Within r2SCAN meta-GGA, Ca2GaGe3 (Cm) is found to have an E above hull of 140 meV/atom, a cohesive energy E_c of 3.56 eV per atom, an electronic DOS g(E_F) of 0.34 per eV per atom, a γ_band of 4.74 mJ/(mol K²) and a density of 4.68 g/cm³. Within r2SCAN meta-GGA, CaPd2Sb2 (I4/mmm) is found to have an E above hull of 48 meV/atom, a cohesive energy E_c of 3.81 eV per atom, an electronic DOS g(E_F) of 0.35 per eV per atom, a γ_band of 4.10 mJ/(mol K²), a density of 7.21 g/cm³ and a DFT+SOC formation energy of -0.725 eV per atom.